First-principles data

YNi2In (Fm-3m, No. 225) by a learned potential, harmonic, on a structure that the potential relaxed and DFT didn't -> ω_upper/ω_lower of the lowest phonon gap (MLIP, 1 if none) 1.18, ZPE (MLIP) 25.1 meV atom⁻¹, MLIP vibrational entropy S_vib at 298 K 151.2 J/(mol K)
rhombohedral perovskite KO3Nb by PET-OMAD-S (machine-learned potential) -> standard entropy at 298.15 K 107.65 J/(mol K)